Computed values

IrPtB (P2$_1$/m) was studied in DFT-r2SCAN, where its volume of the conventional unit cell equals 76.50 Å³ and its number of atoms in the cell equals 6.

BeMnO$_2$ (Pna2$_1$) was studied in DFT-r2SCAN, where its volume of the conventional unit cell equals 150.6 Å³ and its number of formula units Z equals 4.

Within DFT-PBEsol, NaSr2Pb2B3N6 (Fmmm) is found to have a volume of the conventional unit cell (Z = 4) of 845.8 Å³.

Ta3Sb (Pm-3n) was studied in DFT-PBE, where its volume of the conventional unit cell (8 atoms) equals 148.8 Å³ and its volume per atom equals 18.60 Å³.

Within r2SCAN+rVV10, Mg$_2$InSbTe$_2$ (P6$_3$mc) is found to have a volume of the conventional unit cell of 408.1 Å³ and a number of atoms in the cell of 12.

Within DFT-r2SCAN, TiW (Amm2) is found to have a volume of the conventional unit cell (16 atoms) of 257.1 Å³.

ScLiSTe (R-3m) was studied in DFT-PBEsol, where its volume of the conventional unit cell (hexagonal axes, 24 atoms) equals 522.2 Å³.

Within DFT-PBEsol, Na$_2$W$_3$O$_9$ (P-3m1) is found to have a volume of the conventional unit cell of 171.9 Å³ and a number of atoms in the cell of 14.

NaSrHgBi (P4/nmm) was studied in r2SCAN+rVV10, where its volume of the conventional unit cell (Z = 2) equals 236.8 Å³.

alpha-quartz SiO$_2$ (P3$_1$21) was studied in DFT-r2SCAN, where its volume of the conventional unit cell equals 113.6 Å³ and its number of formula units Z equals 3.

Within DFT-r2SCAN, Li$_2$CuP$_4$O$_{12}$ (P-1) is found to have a volume of the conventional unit cell (Z = 1) of 225.2 Å³.

Within DFT (LDA), LaZn2Al2 (I4/mmm) is found to have a volume of the conventional unit cell (Z = 2) of 187.7 Å³ and a volume per atom of 18.77 Å³.

Within DFT-r2SCAN, CoMnSe$_2$ (Pna2$_1$) is found to have a volume of the conventional unit cell (16 atoms) of 369.0 Å³.

Mg4Rh2ZnSn (P4/mmm) was studied in r2SCAN+rVV10, where its volume of the conventional unit cell equals 132.8 Å³ and its number of atoms in the cell equals 8.

Within PET-OMat-S (machine-learned potential), Ba$_2$Sr$_2$SnS$_5$ (Cm) is found to have a volume of the conventional unit cell (Z = 2) of 598.3 Å³ and a volume per atom of 29.91 Å³.

ScAlAs$_2$ (I-42d) was studied in DFT-HSE06, where its volume of the conventional unit cell equals 409.9 Å³ and its number of formula units Z equals 4.